Compound	Symmetry	Functional	Remark	B/G	Longitudinal sound velocity [km s⁻¹]	Transverse elastic wave velocity vt [km s⁻¹]	Debye-averaged speed of sound [km s⁻¹]	ΘD [K]	κph,min [W/mK]
PbUCl6	No. 163	r2SCAN+U	-	2.05	2.46	1.34	1.49	141	0.29
Ca8Sn2Ge	No. 12	r2SCAN meta-GGA	metallic, and in good metals electrons carry most of the heat	1.78	4.06	2.30	2.56	239	0.47
C28H16Cd2N4O8	No. 2	r2SCAN+rVV10	-	2.72	4.37	2.17	2.44	334	1.0
(XeF2)(N2O4)	No. 2	r2SCAN+rVV10	-	1.63	2.85	1.65	1.84	221	0.56
Y5SbSe4	No. 71	r2SCAN+rVV10	metallic, and in good metals electrons carry most of the heat	2.07	4.76	2.58	2.88	294	0.65
BaIr2Zn2B	No. 123	r2SCAN meta-GGA	metallic, and in good metals electrons carry most of the heat	1.37	4.46	2.71	3.00	343	0.81
SrPt2Sn2	P21/m	r2SCAN meta-GGA	metallic, and in good metals electrons carry most of the heat	4.11	3.53	1.51	1.71	179	0.45
Zr4CTe5	No. 12	r2SCAN+rVV10	metallic, and in good metals electrons carry most of the heat	1.54	3.99	2.36	2.61	266	0.57